Computed values

Q: What does r2SCAN with spin–orbit coupling give for trigonal Cr₅Se₆S₂ (space group P3̄m1)?
A: The MAE per unit volume is 0.73 MJ/m³, the magnetocrystalline anisotropy (MCA) is 0.23 meV per magnetic atom, the anisotropy field Ba is 5.0 T, the magnetic hardness parameter √(K/(μ₀M_s²)) is 2.59, the BH_max limit is 27 kJ/m³ and the spin part of the magnetisation is 0.37 T.

Task: estimate the r2SCAN with spin–orbit coupling result for Mn6Si2B (space group P-62m).
Answer: MAE per unit volume -0.090 MJ/m³, magnetocrystalline anisotropy (MCA) -0.010 meV per magnetic atom and spin part of the magnetisation 1.92 T

Q: What does r2SCAN with spin–orbit coupling give for Sc4Co2In5 (space group P2/m)?
A: The MAE per unit volume is 0.049 MJ/m³, the magnetocrystalline anisotropy (MCA) is 0.035 meV per magnetic atom and the spin part of the magnetisation is 0.05 T.

Task: estimate the r2SCAN with spin–orbit coupling result for monoclinic CH₆MnN₁₀ (space group P2₁/c).
Answer: MAE per unit volume 0.0085 MJ/m³ and magnetocrystalline anisotropy (MCA) 0.010 meV per magnetic atom

Task: estimate the r2SCAN with spin–orbit coupling result for orthorhombic Cu₂Pt₆Ni (space group Fmmm).
Answer: MAE per unit volume 1.65 MJ/m³ and magnetocrystalline anisotropy (MCA) 1.3 meV per magnetic atom

Q: What does r2SCAN with spin–orbit coupling give for tetragonal MnCuSe₂ (space group P4̄m2)?
A: The MAE per unit volume is -0.37 MJ/m³, the magnetocrystalline anisotropy (MCA) is -0.21 meV per magnetic atom and the spin part of the magnetisation is 0.52 T.

Task: estimate the r2SCAN with spin–orbit coupling result for ThCr2Si2-type BaCo2As2 (space group I4/mmm).
Answer: MAE per unit volume 1.03 MJ/m³ and magnetocrystalline anisotropy (MCA) 0.32 meV per magnetic atom

Q: What does r2SCAN with spin–orbit coupling give for cubic FeK₂IO₆ (space group Fm3̄m)?
A: The MAE per unit volume is -0.31 MJ/m³ and the magnetocrystalline anisotropy (MCA) is -0.23 meV per magnetic atom.

Q: What does r2SCAN with spin–orbit coupling give for orthorhombic Rh₂CoMn₃As₃ (space group Amm2)?
A: The MAE per unit volume is 0.86 MJ/m³, the magnetocrystalline anisotropy (MCA) is 0.17 meV per magnetic atom, the anisotropy field Ba is 2.3 T, the magnetic hardness parameter √(K/(μ₀M_s²)) is 1.12, the BH_max limit is 172 kJ/m³ and the spin part of the magnetisation is 0.93 T.

Q: What does r2SCAN with spin–orbit coupling give for GaCrNbO6 (space group P42nm)?
A: The MAE per unit volume is 0.085 MJ/m³, the magnetocrystalline anisotropy (MCA) is 0.050 meV per magnetic atom and the spin part of the magnetisation is 0.25 T.

Experimentally, Fe0.2Co0.8 (alloy) has a saturation moment per atom of 1.95 μB.
Q: What does r2SCAN with spin–orbit coupling give for tetragonal Co₄Fe (space group I4/m)?
A: The MAE per unit volume is 0.27 MJ/m³, the magnetocrystalline anisotropy (MCA) is 0.019 meV per magnetic atom, the anisotropy field Ba is 0.31 T, the magnetic hardness parameter √(K/(μ₀M_s²)) is 0.27, the BH_max limit is 467 kJ/m³ and the spin part of the magnetisation is 2.20 T.

Q: What does r2SCAN with spin–orbit coupling give for tetragonal AgPd₃Mn₂ (space group P4/mmm)?
A: The MAE per unit volume is -0.66 MJ/m³ and the magnetocrystalline anisotropy (MCA) is -0.19 meV per magnetic atom.